DFT results

[PET-OMAD-S (machine-learned potential)] ordered AgCl0.5I0.5 (P3m1, No. 156): cell volume V (4 atoms) = 118.1 Å³
[GGA-PBEsol] W2N (P42/mnm): cell volume V (6 atoms) = 73.88 Å³
[r²SCAN] Ti2NbWC4 (I-4m2, No. 119): cell volume V = 166.6 Å³, number of formula units Z = 2
[PET-OMat-S (machine-learned potential)] KLaHf2O6 (Amm2, No. 38): cell volume V (Z = 2) = 281.5 Å³